Simulation summary

[HSE06] monoclinic hafnia (space group P2_1/c), Zr dopant on a Hf site neighboring a La dopant on a Hf site (remark: the host may rearrange around La_Hf(+2)): binding energy Eb (Fermi level at the host's own trapped hole's level, isolated defects minus complex) = -0.02 eV
[r2SCAN] cadmium telluride, Na dopant on a Cd site neighboring an Ag dopant on a Cd site: binding energy Eb ((Ag_Cd–Na_Cd)′′ formed from Ag_Cd′ + Na_Cd′, isolated defects minus complex) = -0.32 eV
[r2SCAN] molybdenite (molybdenum disulphide) (space group P6_3/mmc), Ti dopant on a Mo site neighboring a N dopant on a S site: binding energy Eb ((N_S–Ti_Mo)′ formed from N_S^{×} + Ti_Mo′, isolated defects minus complex) = 0.24 eV, binding energy Eb ((N_S–Ti_Mo)′′ formed from N_S′ + Ti_Mo′, isolated defects minus complex) = -0.31 eV
[HSE06] zinc-blende Si0.5Ge0.5, Si monovacancy neighboring a Sb dopant on a Si site, atomically ordered alloy (remark: Sb_Si–v_Si(-1) can rearrange into a lower defect; Sb_Si–v_Si can rearrange into a lower defect): binding energy Eb (Fermi level in the middle of the gap, isolated defects minus complex) = 0.53 eV
[r2SCAN] silicon, interstitial C atom neighboring substitutional Au (remark: Au_Si–C_i can rearrange into a lower defect): binding energy Eb ((Au_Si–C_i)^{×} formed from Au_Si^{×} + C_i^{×}, isolated defects minus complex) = 1.43 eV, binding energy Eb ((Au_Si–C_i)′′ formed from Au_Si′ + C_i′, isolated defects minus complex) = 1.41 eV
[r2SCAN] tetragonal germania, Ge monovacancy neighboring a Sb dopant on a Ge site (remark: v_Ge can rearrange into a lower defect): binding energy Eb ((Sb_Ge–V_Ge)′′ formed from Sb_Ge^{•} + V_Ge′′′, isolated defects minus complex) = 1.61 eV
[HSE06] aluminum nitride, Ge dopant on an Al site neighboring a Ge dopant on an Al site: binding energy Eb ((Ge_Al–Ge_Al)^{••} formed from Ge_Al^{•} + Ge_Al^{•}, isolated defects minus complex) = -0.57 eV, binding energy Eb ((Ge_Al–Ge_Al)^{×} formed from Ge_Al′ + Ge_Al^{•}, isolated defects minus complex) = 0.71 eV
[PBE0] beta-gallium(III) oxide (space group C2/m), C dopant on an O site neighboring a Be dopant on a Ga site: binding energy Eb ((Be_Ga–C_O)^{•••} formed from Be_Ga′ + C_O^{••••}, isolated defects minus complex) = 2.31 eV, binding energy Eb ((Be_Ga–C_O)′ formed from Be_Ga′ + C_O^{×}, isolated defects minus complex) = -0.77 eV, binding energy Eb ((Be_Ga–C_O)′′ formed from Be_Ga′ + C_O′, isolated defects minus complex) = -1.23 eV
[HSE06] indium(III) phosphide, In monovacancy neighboring a Cd dopant on an In site (remark: Cd_In–v_In(0) can rearrange into a lower defect; the host may rearrange around Cd_In–v_In(0); Cd_In–v_In can rearrange into a lower defect; v_In can rearrange into a lower defect): binding energy Eb (Fermi level in the middle of the gap, isolated defects minus complex) = 1.30 eV
[HSE06] 3C-silicon carbide, interstitial H atom neighboring a N dopant on a C site: binding energy Eb (Fermi level at the valence band maximum, isolated defects minus complex) = -0.43 eV, binding energy Eb (Fermi level in the middle of the gap, isolated defects minus complex) = -0.43 eV, binding energy Eb (Fermi level at the conduction band minimum, isolated defects minus complex) = 0.66 eV, binding energy Eb (neutral defects, isolated defects minus complex) = 1.63 eV
[HSE06] cubic carbon (space group Fd-3m), substitutional Mg neighboring substitutional As: binding energy Eb (Fermi level at the valence band maximum, isolated defects minus complex) = 1.39 eV, binding energy Eb (Fermi level in the middle of the gap, isolated defects minus complex) = 2.42 eV, binding energy Eb (Fermi level at the conduction band minimum, isolated defects minus complex) = 1.89 eV, binding energy Eb (neutral defects, isolated defects minus complex) = 5.41 eV
[r2SCAN] alpha-aluminum oxide (space group R-3c), Mg dopant on an Al site neighboring a Ga dopant on an Al site (remark: some electrons of Ga_Al–Mg_Al(-3) may be the host's own; some electrons of Ga_Al(-2) may be the host's own): binding energy Eb ((Ga_Al–Mg_Al)′′′ formed from Ga_Al′′ + Mg_Al′, isolated defects minus complex) = -0.73 eV
[HSE06] hafnon (hafnium orthosilicate), Hf monovacancy neighboring a Ti dopant on a Hf site (remark: the host may rearrange around Ti_Hf–v_Hf(+2); the host may rearrange around v_Hf(+2)): binding energy Eb (Fermi level at the valence band maximum, isolated defects minus complex) = 0.60 eV
[PBE0] quartz (silicon dioxide) (space group P3_221), Hf dopant on a Si site neighboring a C dopant on an O site (remark: C_O–Hf_Si(-1) has rearranged away from the named sites): binding energy Eb ((C_O–Hf_Si)′ formed from C_O′ + Hf_Si^{×}, isolated defects minus complex) = 0.55 eV
[HSE06] tetragonal rutile stannic oxide, Zn dopant on a Sn site neighboring a F dopant on an O site: binding energy Eb ((F_O–Zn_Sn)^{•} formed from F_O^{•} + Zn_Sn^{×}, isolated defects minus complex) = 0.72 eV, binding energy Eb ((F_O–Zn_Sn)^{×} formed from F_O^{•} + Zn_Sn′, isolated defects minus complex) = 1.20 eV, binding energy Eb ((F_O–Zn_Sn)′ formed from F_O^{•} + Zn_Sn′′, isolated defects minus complex) = 1.46 eV
[HSE06] magnesia, Al dopant on a Mg site neighboring an Al dopant on a Mg site: binding energy Eb ((Al_Mg–Al_Mg)^{••} formed from Al_Mg^{•} + Al_Mg^{•}, isolated defects minus complex) = -0.38 eV
[HSE06] gallium(III) phosphide, S dopant on a P site neighboring a N dopant on a P site (remark: the host may rearrange around N_P–S_P(-1)): binding energy Eb (Fermi level at the conduction band minimum, isolated defects minus complex) = 0.71 eV
[PBE0] monoclinic ZrO2 (space group P21/c), F on O's site next to Hf on Zr's site: binding energy Eb ((F_O–Hf_Zr)^{•} formed from F_O^{•} + Hf_Zr^{×}, isolated defects minus complex) = 0.00 eV, binding energy Eb ((F_O–Hf_Zr)^{×} formed from F_O^{×} + Hf_Zr^{×}, isolated defects minus complex) = -0.02 eV
[HSE06] ordered Hf0.5Zr0.5O2 (space group Pc), Y dopant on a Zr site neighboring an Y dopant on a Hf site, atomically ordered alloy (remark: the host may rearrange around Y_Hf–Y_Zr(+2); the host may rearrange around Y_Hf(+1); the host may rearrange around Y_Zr(+1)): binding energy Eb (Fermi level at the host's own trapped hole's level, isolated defects minus complex) = 0.62 eV
[HSE06] gallium(III) nitride, N monovacancy neighboring a Si dopant on a Ga site: binding energy Eb ((Si_Ga–V_N)^{••} formed from Si_Ga^{•} + V_N^{•}, isolated defects minus complex) = -1.35 eV, binding energy Eb ((Si_Ga–V_N)^{•} formed from Si_Ga^{•} + V_N^{×}, isolated defects minus complex) = -0.54 eV, binding energy Eb ((Si_Ga–V_N)^{×} formed from Si_Ga^{•} + V_N′, isolated defects minus complex) = -0.15 eV
[PBE0] beta-silicon nitride (space group P6_3/m), Ti dopant on a Si site neighboring an Al dopant on a Si site: binding energy Eb ((Al_Si–Ti_Si)^{×} formed from Al_Si^{×} + Ti_Si^{×}, isolated defects minus complex) = -0.03 eV, binding energy Eb ((Al_Si–Ti_Si)′ formed from Al_Si′ + Ti_Si^{×}, isolated defects minus complex) = 0.02 eV, binding energy Eb ((Al_Si–Ti_Si)′′ formed from Al_Si′ + Ti_Si′, isolated defects minus complex) = -0.69 eV
[PBE0] A-type lanthana, N dopant on an O site neighboring a Hf dopant on a La site: binding energy Eb ((Hf_La–N_O)^{×} formed from Hf_La^{•} + N_O′, isolated defects minus complex) = 0.43 eV
[r2SCAN] germanium, interstitial O atom neighboring an interstitial O atom: binding energy Eb ((O_i–O_i)^{×} formed from O_i^{×} + O_i^{×}, isolated defects minus complex) = 0.52 eV
[HSE06] gallium(III) arsenide, In dopant on a Ga site neighboring antisite Ga on the As sublattice: binding energy Eb (Fermi level at the valence band maximum, isolated defects minus complex) = 0.07 eV, binding energy Eb (Fermi level in the middle of the gap, isolated defects minus complex) = 0.09 eV, binding energy Eb (Fermi level at the conduction band minimum, isolated defects minus complex) = -0.11 eV, binding energy Eb (neutral defects, isolated defects minus complex) = 0.16 eV
[r2SCAN] cubic boron nitride (space group F-43m), O dopant on a N site neighboring a C dopant on a N site: binding energy Eb ((C_N–O_N)^{•} formed from C_N^{×} + O_N^{•}, isolated defects minus complex) = 0.18 eV, binding energy Eb ((C_N–O_N)^{×} formed from C_N′ + O_N^{•}, isolated defects minus complex) = 0.84 eV
[HSE06] gallium antimonide, Si dopant on a Sb site neighboring antisite Ga on the Sb sublattice (remark: Ga_Sb(0) may not be converged): binding energy Eb ((Ga_Sb–Si_Sb)′ formed from Ga_Sb^{×} + Si_Sb′, isolated defects minus complex) = 0.03 eV
[HSE06] anatase (titania), O monovacancy neighboring a Mg dopant on a Ti site (remark: Mg_Ti–v_O(+2) is lower with its parts further apart; the host may rearrange around Mg_Ti–v_O(+2)): binding energy Eb ((Mg_Ti–V_O)^{••} formed from Mg_Ti^{×} + V_O^{••}, isolated defects minus complex) = 0.19 eV
[HSE06] zinc(II) oxide, Na dopant on a Zn site neighboring a Cl dopant on an O site (remark: a level of Na_Zn may be missing): binding energy Eb ((Cl_O–Na_Zn)^{×} formed from Cl_O^{•} + Na_Zn′, isolated defects minus complex) = 0.68 eV
[HSE06] monoclinic IGZO (space group P2/m), antisite Zn on the Ga sublattice neighboring a Si dopant on a Ga site, atomically ordered alloy: binding energy Eb ((Si_Ga–Zn_Ga)^{•} formed from Si_Ga^{•} + Zn_Ga^{×}, isolated defects minus complex) = 0.25 eV, binding energy Eb ((Si_Ga–Zn_Ga)^{×} formed from Si_Ga^{•} + Zn_Ga′, isolated defects minus complex) = 0.57 eV
[r2SCAN] zircon-type ZrSiO4, P dopant on a Si site neighboring an Al dopant on a Si site: binding energy Eb ((Al_Si–P_Si)^{•} formed from Al_Si^{×} + P_Si^{•}, isolated defects minus complex) = 0.03 eV, binding energy Eb ((Al_Si–P_Si)^{×} formed from Al_Si′ + P_Si^{•}, isolated defects minus complex) = 0.26 eV, binding energy Eb ((Al_Si–P_Si)′′ formed from Al_Si′ + P_Si′, isolated defects minus complex) = -0.16 eV
[HSE06] alpha-stannous oxide, Y dopant on a Sn site neighboring a F dopant on an O site (remark: F_O–Y_Sn(0) has rearranged away from the named sites): binding energy Eb ((F_O–Y_Sn)^{×} formed from F_O^{•} + Y_Sn^{•} + 2 e⁻, isolated defects minus complex) = 0.77 eV
[HSE06] cubic copper(I) oxide (space group Pn-3m), copper divacancy: binding energy Eb ((V_Cu–V_Cu)′′ formed from V_Cu′ + V_Cu′, isolated defects minus complex) = -0.40 eV